We ran r2SCAN+rVV10 on Sr3SbP (P21/c) and found that its unit cell volume (20 atoms) is 680.6 Å³ and its volume per atom is 34.03 Å³.